DFT results

non-crystalline Ge36Sn5Te59
functional: r2SCAN+rVV10
remark: a learned potential made the glass
constant-volume specific heat (harmonic approximation, 100 K): 0.186 kJ/(kg K)
constant-volume specific heat (harmonic approximation, 150 K): 0.208 kJ/(kg K)
constant-volume specific heat (harmonic approximation, 200 K): 0.218 kJ/(kg K)
constant-volume specific heat (harmonic approximation, 250 K): 0.223 kJ/(kg K)
constant-volume specific heat (harmonic approximation, 300 K): 0.226 kJ/(kg K)
constant-volume specific heat (harmonic approximation, 400 K): 0.228 kJ/(kg K)

non-crystalline Ge12Si8Te80
functional: r2SCAN+rVV10
remark: a learned potential made the glass
constant-volume specific heat (harmonic approximation, 500 K): 0.218 kJ/(kg K)
constant-volume specific heat (harmonic approximation, 600 K): 0.219 kJ/(kg K)

amorphous Si54Al24Y22 oxynitride with 18% N
functional: r2SCAN+rVV10
remark: a learned potential made the glass
constant-volume specific heat (harmonic approximation, 500 K): 0.801 kJ/(kg K)
constant-volume specific heat (harmonic approximation, 600 K): 0.847 kJ/(kg K)

amorphous Al80Mg14Ta6 oxide
functional: r2SCAN+rVV10
remark: a learned potential made the glass
constant-volume specific heat (harmonic approximation, 100 K): 0.207 kJ/(kg K)
constant-volume specific heat (harmonic approximation, 150 K): 0.359 kJ/(kg K)
constant-volume specific heat (harmonic approximation, 200 K): 0.493 kJ/(kg K)
constant-volume specific heat (harmonic approximation, 250 K): 0.603 kJ/(kg K)
constant-volume specific heat (harmonic approximation, 300 K): 0.689 kJ/(kg K)
constant-volume specific heat (harmonic approximation, 400 K): 0.807 kJ/(kg K)

non-crystalline Si24Ag20S56
functional: r2SCAN+rVV10
remark: a learned potential made the glass
constant-volume specific heat (harmonic approximation, 100 K): 0.269 kJ/(kg K)
constant-volume specific heat (harmonic approximation, 150 K): 0.348 kJ/(kg K)
constant-volume specific heat (harmonic approximation, 200 K): 0.401 kJ/(kg K)
constant-volume specific heat (harmonic approximation, 250 K): 0.438 kJ/(kg K)
constant-volume specific heat (harmonic approximation, 300 K): 0.462 kJ/(kg K)
constant-volume specific heat (harmonic approximation, 400 K): 0.492 kJ/(kg K)

amorphous Ge40Te37S23
functional: r2SCAN+rVV10
remark: a learned potential made the glass
constant-volume specific heat (harmonic approximation, 500 K): 0.292 kJ/(kg K)
constant-volume specific heat (harmonic approximation, 600 K): 0.294 kJ/(kg K)

a-Fe75.8B22Nb2Ag0.2
functional: r2SCAN
remark: a learned potential made the glass
constant-volume specific heat (harmonic approximation, 500 K): 0.502 kJ/(kg K)
constant-volume specific heat (harmonic approximation, 600 K): 0.511 kJ/(kg K)

non-crystalline 75HfO2-25Y2O3 (mol%)
functional: r2SCAN+rVV10
remark: a learned potential made the glass
constant-volume specific heat (harmonic approximation, 100 K): 0.136 kJ/(kg K)
constant-volume specific heat (harmonic approximation, 150 K): 0.202 kJ/(kg K)
constant-volume specific heat (harmonic approximation, 200 K): 0.253 kJ/(kg K)
constant-volume specific heat (harmonic approximation, 250 K): 0.290 kJ/(kg K)
constant-volume specific heat (harmonic approximation, 300 K): 0.316 kJ/(kg K)
constant-volume specific heat (harmonic approximation, 400 K): 0.350 kJ/(kg K)

amorphous W59Cu29Al12
functional: r2SCAN
remark: a learned potential made the glass; some cells are partly ordered
constant-volume specific heat (harmonic approximation, 100 K): 0.124 kJ/(kg K)
constant-volume specific heat (harmonic approximation, 150 K): 0.154 kJ/(kg K)
constant-volume specific heat (harmonic approximation, 200 K): 0.168 kJ/(kg K)
constant-volume specific heat (harmonic approximation, 250 K): 0.176 kJ/(kg K)
constant-volume specific heat (harmonic approximation, 300 K): 0.180 kJ/(kg K)
constant-volume specific heat (harmonic approximation, 400 K): 0.185 kJ/(kg K)

amorphous Co83Zr10Ta7
functional: r2SCAN
remark: a learned potential made the glass; some cells are partly ordered
constant-volume specific heat (harmonic approximation, 100 K): 0.207 kJ/(kg K)
constant-volume specific heat (harmonic approximation, 150 K): 0.271 kJ/(kg K)
constant-volume specific heat (harmonic approximation, 200 K): 0.302 kJ/(kg K)
constant-volume specific heat (harmonic approximation, 250 K): 0.319 kJ/(kg K)
constant-volume specific heat (harmonic approximation, 300 K): 0.328 kJ/(kg K)
constant-volume specific heat (harmonic approximation, 400 K): 0.339 kJ/(kg K)

amorphous Ge17Te63Se20
functional: r2SCAN+rVV10
remark: a learned potential made the glass
constant-volume specific heat (harmonic approximation, 100 K): 0.180 kJ/(kg K)
constant-volume specific heat (harmonic approximation, 150 K): 0.203 kJ/(kg K)
constant-volume specific heat (harmonic approximation, 200 K): 0.214 kJ/(kg K)
constant-volume specific heat (harmonic approximation, 250 K): 0.219 kJ/(kg K)
constant-volume specific heat (harmonic approximation, 300 K): 0.222 kJ/(kg K)
constant-volume specific heat (harmonic approximation, 400 K): 0.225 kJ/(kg K)

non-crystalline Si46B33H21 (density 2.183 g/cm³)
functional: r2SCAN+rVV10
remark: a learned potential made the glass
constant-volume specific heat (harmonic approximation, 100 K): 0.283 kJ/(kg K)
constant-volume specific heat (harmonic approximation, 150 K): 0.461 kJ/(kg K)
constant-volume specific heat (harmonic approximation, 200 K): 0.621 kJ/(kg K)
constant-volume specific heat (harmonic approximation, 250 K): 0.758 kJ/(kg K)
constant-volume specific heat (harmonic approximation, 300 K): 0.870 kJ/(kg K)
constant-volume specific heat (harmonic approximation, 400 K): 1.03 kJ/(kg K)

non-crystalline 74.6HfO2-11.2Ta2O5-7.1Y2O3-7.1SiO2 (mol%)
functional: r2SCAN+rVV10
remark: a learned potential made the glass
constant-volume specific heat (harmonic approximation, 100 K): 0.125 kJ/(kg K)
constant-volume specific heat (harmonic approximation, 150 K): 0.185 kJ/(kg K)
constant-volume specific heat (harmonic approximation, 200 K): 0.233 kJ/(kg K)
constant-volume specific heat (harmonic approximation, 250 K): 0.268 kJ/(kg K)
constant-volume specific heat (harmonic approximation, 300 K): 0.295 kJ/(kg K)
constant-volume specific heat (harmonic approximation, 400 K): 0.329 kJ/(kg K)

non-crystalline Ge25Ga19Se46Te10
functional: r2SCAN+rVV10
remark: a learned potential made the glass
constant-volume specific heat (harmonic approximation, 500 K): 0.304 kJ/(kg K)
constant-volume specific heat (harmonic approximation, 600 K): 0.306 kJ/(kg K)

non-crystalline Sb42As19Se39
functional: r2SCAN+rVV10
remark: a learned potential made the glass
constant-volume specific heat (harmonic approximation, 500 K): 0.256 kJ/(kg K)
constant-volume specific heat (harmonic approximation, 600 K): 0.257 kJ/(kg K)

non-crystalline Ge35Sb32Te33
functional: r2SCAN+rVV10
remark: a learned potential made the glass
constant-volume specific heat (harmonic approximation, 500 K): 0.231 kJ/(kg K)
constant-volume specific heat (harmonic approximation, 600 K): 0.232 kJ/(kg K)

non-crystalline 38.9Al2O3-31.9SiO2-29.2CaO (mol%)
functional: r2SCAN+rVV10
remark: a learned potential made the glass
constant-volume specific heat (harmonic approximation, 500 K): 0.961 kJ/(kg K)
constant-volume specific heat (harmonic approximation, 600 K): 1.01 kJ/(kg K)

non-crystalline 51.7Al2O3-20.7La2O3-27.6CaO (mol%)
functional: r2SCAN+rVV10
remark: a learned potential made the glass
constant-volume specific heat (harmonic approximation, 500 K): 0.666 kJ/(kg K)
constant-volume specific heat (harmonic approximation, 600 K): 0.693 kJ/(kg K)

an amorphous solid of 80.0% TeO2, 20.0% WO3 by moles
functional: r2SCAN+rVV10
remark: a learned potential made the glass
constant-volume specific heat (harmonic approximation, 100 K): 0.172 kJ/(kg K)
constant-volume specific heat (harmonic approximation, 150 K): 0.239 kJ/(kg K)
constant-volume specific heat (harmonic approximation, 200 K): 0.288 kJ/(kg K)
constant-volume specific heat (harmonic approximation, 250 K): 0.325 kJ/(kg K)
constant-volume specific heat (harmonic approximation, 300 K): 0.353 kJ/(kg K)
constant-volume specific heat (harmonic approximation, 400 K): 0.389 kJ/(kg K)

non-crystalline 59HfO2-41SiO2 (mol%)
functional: r2SCAN+rVV10
remark: a learned potential made the glass
constant-volume specific heat (harmonic approximation, 100 K): 0.140 kJ/(kg K)
constant-volume specific heat (harmonic approximation, 150 K): 0.210 kJ/(kg K)
constant-volume specific heat (harmonic approximation, 200 K): 0.266 kJ/(kg K)
constant-volume specific heat (harmonic approximation, 250 K): 0.310 kJ/(kg K)
constant-volume specific heat (harmonic approximation, 300 K): 0.345 kJ/(kg K)
constant-volume specific heat (harmonic approximation, 400 K): 0.395 kJ/(kg K)

non-crystalline 36.2In2O3-21.3Ga2O3-42.5ZnO (mol%)
functional: r2SCAN+rVV10
remark: a learned potential made the glass
constant-volume specific heat (harmonic approximation, 500 K): 0.481 kJ/(kg K)
constant-volume specific heat (harmonic approximation, 600 K): 0.495 kJ/(kg K)

non-crystalline 46Ga2O3-46.7ZnO-7.3MgO (mol%)
functional: r2SCAN+rVV10
remark: a learned potential made the glass
constant-volume specific heat (harmonic approximation, 500 K): 0.591 kJ/(kg K)
constant-volume specific heat (harmonic approximation, 600 K): 0.611 kJ/(kg K)

non-crystalline 70.1SiO2-19.5K2O-5.2B2O3-5.2Na2O (mol%)
functional: r2SCAN+rVV10
remark: a learned potential made the glass
constant-volume specific heat (harmonic approximation, 500 K): 0.941 kJ/(kg K)
constant-volume specific heat (harmonic approximation, 600 K): 0.991 kJ/(kg K)

non-crystalline Ge20Se59Te21
functional: r2SCAN+rVV10
remark: a learned potential made the glass
constant-volume specific heat (harmonic approximation, 100 K): 0.202 kJ/(kg K)
constant-volume specific heat (harmonic approximation, 150 K): 0.238 kJ/(kg K)
constant-volume specific heat (harmonic approximation, 200 K): 0.255 kJ/(kg K)
constant-volume specific heat (harmonic approximation, 250 K): 0.264 kJ/(kg K)
constant-volume specific heat (harmonic approximation, 300 K): 0.270 kJ/(kg K)
constant-volume specific heat (harmonic approximation, 400 K): 0.276 kJ/(kg K)